Computed values

Q: What does r2SCAN meta-GGA give for Ba3SrZn2W2O12 (R3m)?
A: The average volume per atom is 13 Å³ per atom.

Q: What does r2SCAN meta-GGA give for Cr5Ga (P-3m1)?
A: The average volume per atom is 13 Å³ per atom.